Q: What does PBE give for Li3PtSi (R3m)?
A: The E$_{f}$ is -0.61 eV/atom.

Q: What does r2SCAN give for YRu2B2 (Fddd)?
A: The E$_{f}$ is -0.62 eV/atom.

Q: What does r2SCAN+rVV10 give for Cs$_{2}$PdP$_{2}$ (Cmcm, No. 63)?
A: The E$_{f}$ is -0.67 eV/atom.

Q: What does PBE give for Fe$_{9}$Ir$_{7}$ (Pm-3m, No. 221)?
A: The E$_{f}$ is -0.02 eV/atom.

Task: estimate the r2SCAN result for BaLaAlO$_{4}$ (I4mm, No. 107).
Answer: E$_{f}$ -3.35 eV/atom

Q: What does r2SCAN give for TbCuS$_{2}$ (P2$_{1}$/c, No. 14)?
A: The E$_{f}$ is -1.62 eV/atom.

Task: estimate the r2SCAN+rVV10 result for CsLiMoO$_{4}$ (Cm, No. 8).
Answer: E$_{f}$ -2.34 eV/atom

Task: estimate the r2SCAN+rVV10 result for ordered Rb$_{0.5}$Na$_{0.5}$Au (I4/mcm, No. 140).
Answer: E$_{f}$ -0.12 eV/atom